Simulation summary

cubic Li₂ZnMn₃O₈ in P2₁3 | r2SCAN+U | local magnetic moment on Mn: 2.58 Bohr magnetons [measured: LiZn0.5Mn1.5O4 (alloy, spinel): ordered moment 1.98 μB (powder, for Mn, 1.5 K, neutron diffraction)]
Co2Al2Ge in P-3m1 | r²SCAN | plasma frequency along the a axis: 5.3 eV | plasma frequency ω_p along c: 3.8 eV
monoclinic OsSbSe in P2₁/c | r²SCAN | Froehlich coupling parameter of the electron polaron: 0.553 | polaron binding energy for electrons: 15 meV | electron-polaron mass m_pol: 1.7 m_0 | mean longitudinal optical phonon energy: 28 meV
orthorhombic MnCoAl₁₂ (100) in Amm2, CoAl₂ termination above Al | r²SCAN | workfunction: 4.5 eV
Ca2Pt2Al3Sn in Cm | r²SCAN | electronic density of states N(E_F) with SO coupling: 0.36 per eV per atom
triclinic Sr₄Pt₉Al₂₄ in P-1 | r²SCAN | density of states at the Fermi level: 0.30 per eV per atom
triclinic Na(H₂SO₄)₃(HSO₄) in P1 | r2SCAN+rVV10 | elastic stiffness constant C24: -9.5 GPa | elastic stiffness constant C25: -2.6 GPa | elastic stiffness constant C26: -1.5 GPa | elastic stiffness constant C34: -0.6 GPa | elastic stiffness constant C35: 2.0 GPa | elastic stiffness constant C36: 3.7 GPa
Ba2SiTe2Se2 in P21/m | r2SCAN+rVV10 | Si–Se nearest-neighbor distance: 2.27 Å | Si–Te nearest-neighbor distance: 2.51 Å | Ba–Se nearest-neighbor distance: 3.30 Å
Si in Fd-3m, Be migration by the interstitial mechanism, diamond-cubic, charge +2 | HSE06 (remark: The lowest form's or the saddle's largest moves, in the smaller cell and then in HSE06, add up to over 0.8 Å, so HSE06's value is less sure) | migration barrier for 3D diffusion: 0.05 eV
trigonal Sr₃Mn₂Cu₂Sb₄ in P-3m1 | r2SCAN+rVV10 | average Bader charge of Sr: 1.42 e | average Bader charge of Mn: 0.73 e | average Bader charge of Cu: -0.26 e | average Bader charge of Sb: -1.30 e
tetragonal BeZnGe₂As₄ in I-42m, Li atom occupying a Zn lattice site (Li_Zn), defect formation energy minimized over growth conditions | r2SCAN with HSE06 band edges | E_form (E_F at midgap): 0.75 eV
K2CdUS4 in P2/m | r2SCAN+rVV10 | energy above the ground-state hull: 24 meV/atom | cohesion energy: 4.17 eV/atom | density: 4.59 g/cm³ | ΔE_f with SOC: -1.482 eV/atom